DFT results

r2SCAN gives Pd6Zn2As (space group P4_2/mnm) a volume of 14.6 Å³/atom.
HSE06 predicts that a Si_Ga center in In3GaP4 (space group P-43m) has a transition level above valence band (+1/0) of 1.57 eV and a transition level below conduction band (+1/0) of 0.00 eV.
r2SCAN gives Pd4Au3Sb (space group I4/mmm) a calculated band gap with spin-orbit coupling of 0.00 eV.
r2SCAN predicts that Ca2Ag3RuO6 (space group C2/m) (at 300 K) has a frequency below which heat is carried (50%) of 87 cm-1 and a frequency below which heat is carried (90%) of 225 cm-1.
r2SCAN gives YRh3Ge2 (space group P6/mmm) a unscreened plasma energy of free electrons of 5.14 eV, a least unscreened plasma energy over polarisations of 2.69 eV, a lowest plasmon of 18.25 eV, a plasmonic quality −ε1/ε2 at 633 nm of 0.27, a sunlight absorbed by an opaque piece of 39 % and a daylight through a 10 nm film of 33 %.
r2SCAN with HSE06 band edges predicts that crystalline TiYC2 on amorphous ZrO2 (remark: a learned potential made the glass; doubtful) has a hole barrier of 4.378 eV.
r2SCAN+rVV10 gives BaAuScSe3 (space group P2_1/m) a quadrupole coupling size (Sc) of 8.17 MHz and a highest NQR line (Sc) of 1.65 MHz.
r2SCAN+rVV10 gives Rb2PbUS4 (space group P2/m) an energy above hull of 0.0 meV/atom, a cohesive energy of 4.35 eV/atom, a density of 5.34 g/cm³ and a formation energy with spin-orbit coupling of -1.433 eV/atom.
r2SCAN predicts that Y2Mg3Ag4 (space group P-3m1) has a bulk modulus of 64 GPa.
r2SCAN predicts that Sr2LaAg2 (space group P4/mbm) (remark: metallic, and in good metals electrons carry most of the heat) has a bulk over shear modulus of 2.49, a longitudinal sound speed of 3.04 km/s, a transverse sound speed of 1.56 km/s, a mean sound speed of 1.74 km/s, a Debye temperature of 162 K and a minimum lattice thermal conductivity of 0.33 W/(m K).
r2SCAN, against HSE06's band edges gives a H_i center in TlScS2 (space group P6_3/mmc) a defect's donor level, below the conduction-band bottom of 0.86 eV, a defect's acceptor level, above the valence-band top of 0.58 eV, a defect's deepest level, from the nearer band edge of 0.58 eV and a formation energy of interstitial H⁺ at the valence-band top of 1.10 eV.
HSE06 gives LaGaSe2 (space group R-3m) a calculated least direct gap of 2.12 eV.
EAM (force field) predicts that L12 trinickel aluminide (-1% uniaxial strain along [001]) has a lowest optical phonon at the zone centre (negative if imaginary) of 215.2 cm⁻¹.
LDA gives a H_i center in Sc4ZrN5 (space group Immm) a binding energy of one added H atom of -1.03 eV, a volume that one added H atom takes up of 2.6 Å³ and a change of the cell's net moment with one H atom added of 0.00 μB.
r2SCAN gives Li2ThP2 (space group P-3m1) a vibrational free energy (50 K) of 45 meV/atom, a vibrational free energy (100 K) of 42 meV/atom, a vibrational free energy (200 K) of 30 meV/atom, a vibrational free energy (298 K) of 8 meV/atom, a vibrational free energy (600 K) of -101 meV/atom and a vibrational free energy (1000 K) of -302 meV/atom.
r2SCAN+rVV10 predicts that Na2CeSb2S6 (space group C2/m) has an energy above hull of 65 meV/atom, a cohesive energy of 3.88 eV/atom, a density of 3.80 g/cm³ and a formation energy with spin-orbit coupling of -1.085 eV/atom.
r2SCAN predicts that ScFeRu2C (space group P4/mmm) has a field gradient Vzz (Ru) of -5.68 ×10²¹ V/m², a field gradient's asymmetry (Ru) of 0.34, a quadrupole coupling size (Ru) of 63.2 MHz, a highest NQR line (Ru) of 18.5 MHz, a field gradient Vzz (C) of -0.15 ×10²¹ V/m² and a field gradient's asymmetry (C) of 0.00.
r2SCAN gives the Tb4FeGa12(100) surface (space group Im-3m) (Ga-terminated, with Tb4Ga2 beneath and, on the other side, FeGa8-terminated, with Ga beneath) a mean surface energy of 1.19 J/m² and a mean tensile surface stress averaged over directions of 0.8 N/m.
r2SCAN+rVV10 gives HfAu2 (space group I4/mmm) a calculated band gap of 0.00 eV.
r2SCAN gives the Sr15HgSn8O32(001) surface (space group Pm) a surface energy of 0.81 J/m2.
r2SCAN+rVV10 predicts that Zr2Br3Cl3 (space group P-62m) has an energy above hull of 11 meV/atom, a cohesive energy of 4.39 eV/atom and a density of 3.80 g/cm³.
r2SCAN+rVV10 predicts that CuIn2Se3I (space group Cm) has a band centre from the valence band top (filled shells, Se 4p) of -3.35 eV, an electrons per atom (filled shells, I 5p) of 5.2 and a band centre from the valence band top (filled shells, I 5p) of -2.92 eV.
r2SCAN+rVV10 predicts that P-31m Li2ZrF6(10-10) on I-42d CuGaSe2(101) has a work of separation of 0.208 J/m², a shortest distance across of 2.50 Å and an interface dipole of -0.101 eV.
HSE06 predicts that SmCr2Si2 (space group I4/mmm) has a calculated band gap of 0.00 eV.